Computed values

DFT-r2SCAN predicts that the 2p core orbital of copper in La2Cu2O5 (Pbam) (reference: copper, in space group 225) (remark: Divalent Cu's line probably comes out about 2 eV too low, so even the shift's sign may be wrong) has an initial-state component of the XPS chemical shift of -0.22 eV. DFT (LDA) predicts that NbHgI4 (C2/m) (remark: doubtful: it relaxed to a cell whose proportions differ from the given one's by over 8%; without LO-TO splitting) has a highest-frequency Γ mode without LO–TO splitting of 222 cm^-1. DFT-r2SCAN gives Ni5GaSe8 (F-43m) an occupation n_3d per Ni atom of 8.6, a DOS-weighted average of E − E_F over occupied Ni 3d states of -2.60 eV, an occupation n_4s per Ga atom of 1.1, a DOS-weighted average of E − E_F over occupied Ga 4s states of -8.04 eV, an occupation n_4p per Ga atom of 1.8 and an occupation n_4p per Se atom of 4.5. DFT-HSE06 gives CoCrO4 (Cmcm) a formation enthalpy of -1.49 eV per atom. DFT-r2SCAN gives ordered Ta1.5Nb1.5B2 (Amm2) a ρ × λ (worst axis) of 18.0 ×10⁻¹⁶ Ω m². r²SCAN+rVV10 predicts that ordered MgTe0.75S0.25 (Pmm2) (at 300 kelvin) has a phonon frequency below which 50% of the heat is carried of 37 cm^-1 and a phonon frequency below which 90% of the heat is carried of 76 cm^-1. r²SCAN+rVV10 gives the (001) face of SnSbSe3 (P21/m) (2 Se termination above Sb) a workfunction of 5.22 eV. r²SCAN+rVV10 predicts that the (10-1) face of C18H12F4MnN2O6 (P-1) (H termination above CN (out of CNF), CH (out of CH2O2F), CH, C, C (out of CH) and 2 H, from the bulk band edges) has a surface ionization potential of 4.79 eV. r²SCAN+rVV10 gives Tb6IrBr10 (P-1) an average volume per atom of 31.0 Å³ per atom. r²SCAN+U predicts that KSr2NpBr8 (P2/m) has a hull distance of 51 meV per atom and a calculated density of 3.91 g/cm³. r²SCAN+U gives MnGa2MoO8 (Cmmm) a T_ord (mean field) of 15 K and a paramagnetic Curie–Weiss temperature of -16 K. r²SCAN+U+rVV10 predicts that CrRhCl6 (C2) has a VBM offset between the two spin channels of 0.05 eV and a conduction band edge splitting ΔE_c between spin channels of 0.04 eV. DFT-r2SCAN gives Ba3Pd4In4 (Immm) an interband part of Im ε(ω) at a photon energy of 0.5 eV of 45, an interband part of Im ε(ω) at a photon energy of 0.75 eV of 31, an interband part of Im ε(ω) at a photon energy of 1 eV of 24, an interband part of Im ε(ω) at a photon energy of 1.25 eV of 21, an interband part of Im ε(ω) at a photon energy of 1.5 eV of 22 and an interband part of Im ε(ω) at a photon energy of 2 eV of 14. revTPSS predicts that an isolated sheet of ordered Sb2S0.5Se0.5Te2 (-1% uniaxial strain along the shortest lattice vector) has a computed band-gap energy of 0.83 eV. DFT-r2SCAN predicts that Ag3TaF8 (C2/c) has an elastic constant C46 of 4.5 GPa. DFT-HSE06 gives CaPdF6 (Fm-3m) a lowest zone-centre optic mode frequency (negative when imaginary) of -41.30 cm^-1.